DFT results

| Formula | Symmetry | Case | Method | Remark | Result |
|---|---|---|---|---|---|
| β-NaFeO2-type magnesium silicon nitride | - | V(Si) | r²SCAN with HSE06 band edges | - | transition level ε(3-/4-) measured from the VBM 4.56 eV; transition level ε(3-/4-) measured down from the CBM 0.97 eV |
| Aurivillius-phase Bi2O9W2 | Pbcn, #60 | O(i) | r²SCAN with HSE06 band edges | further charges may be stable | transition level ε(2+/1+) measured from the VBM 0.74 eV; transition level ε(2+/1+) measured down from the CBM 2.83 eV; transition level ε(1+/0) measured from the VBM 1.17 eV; transition level ε(1+/0) measured down from the CBM 2.40 eV; transition level ε(0/2-) measured from the VBM 2.08 eV; transition level ε(0/2-) measured down from the CBM 1.49 eV |
| monoclinic hafnium oxide | P2_1/c, #14 | (Sc(Hf)–Sc(Hf)) defect complex | PBE0 | the host may rearrange around Sc_Hf–Sc_Hf(+1) | transition level ε(1+/0) measured from the VBM 0.85 eV |
| Ba2HfO4 | I4/mmm, #139 | V(O), Wyckoff 4e, x = 0, y = 0, z = 0.16 | HSE06 | further charges may be stable | transition level ε(2+/1+) measured from the VBM 2.82 eV; transition level ε(2+/1+) measured down from the CBM 2.04 eV; transition level ε(1+/0) measured from the VBM 4.06 eV; transition level ε(1+/0) measured down from the CBM 0.79 eV |
| AgCdCuS4Si | I-4, #82 | V(Ag) | r²SCAN with HSE06 band edges | - | transition level ε(0/1-) measured from the VBM 0.15 eV; transition level ε(0/1-) measured down from the CBM 1.97 eV |
| N3WY | P2_1/m, #11 | Y(W) | HSE06 | - | transition level ε(2+/1+) measured from the VBM 0.96 eV; transition level ε(2+/1+) measured down from the CBM 1.43 eV; transition level ε(1+/3-) measured from the VBM 1.33 eV; transition level ε(1+/3-) measured down from the CBM 1.06 eV |
| ordered In0.75Ga0.25P | P-43m, #215 | P(In) | HSE06 | - | transition level ε(2+/1+) measured from the VBM 1.08 eV; transition level ε(2+/1+) measured down from the CBM 0.49 eV; transition level ε(1+/0) measured from the VBM 1.23 eV; transition level ε(1+/0) measured down from the CBM 0.34 eV |
| Y6TeO12 | R-3 | C on O's site, site 18f at 0.04 0.18 0.89 | r²SCAN with HSE06 band edges | - | transition level ε(4+/3+) measured from the VBM 1.68 eV; transition level ε(4+/3+) measured down from the CBM 3.07 eV; transition level ε(1+/0) measured from the VBM 3.00 eV; transition level ε(1+/0) measured down from the CBM 1.75 eV |
| hexagonal gallium(III) sulfide | P6_1, #169 | H(i) | HSE06 | - | transition level ε(1+/1-) measured from the VBM 2.11 eV; transition level ε(1+/1-) measured down from the CBM 0.81 eV |
| Bi3Ga5O12 | Ia-3d | Ga on Bi's site | r²SCAN with HSE06 band edges | further charges may be stable | transition level ε(0/2-) measured from the VBM 3.22 eV; transition level ε(0/2-) measured down from the CBM 1.19 eV |
| ordered ZnTe0.5Se0.5 | P3m1, #156 | Te(i) | r²SCAN+rVV10 with HSE06 band edges | further charges may be stable | transition level ε(2+/0) measured from the VBM 0.07 eV; transition level ε(2+/0) measured down from the CBM 1.43 eV |
| barium zinc fluoride (BaZnF4) | Cmc2_1, #36 | Y(Ba) | HSE06 | - | transition level ε(1+/1-) measured from the VBM 5.62 eV; transition level ε(1+/1-) measured down from the CBM 1.52 eV |
| CdGa4Sb4Se | R3m, #160 | H(i) | HSE06 | - | transition level ε(1+/1-) measured from the VBM 0.47 eV; transition level ε(1+/1-) measured down from the CBM 0.32 eV |
| a-Si–N (42.9 at.% Si and 57.1 at.% N) | - | P(Si), site-averaged | r2SCAN | the same calculation in HSE06 failed its lab check in oxides; a learned potential made the glass | transition level ε(1+/0) measured from the VBM 2.02 eV; transition level ε(0/1-) measured from the VBM 2.12 eV; transition level ε(1+/1-) measured from the VBM 2.07 eV |
| In2O(PO4) | P-1 | interstitial H | DD-RSH-CAM | further charges may be stable | transition level ε(1+/0) measured from the VBM 3.57 eV; transition level ε(1+/0) measured down from the CBM 0.74 eV; transition level ε(0/1-) measured from the VBM 3.97 eV; transition level ε(0/1-) measured down from the CBM 0.34 eV |
| BaBe2Si2O7 | Pmn21 | interstitial H | HSE06 | - | transition level ε(1+/1-) measured from the VBM 4.80 eV; transition level ε(1+/1-) measured down from the CBM 2.83 eV |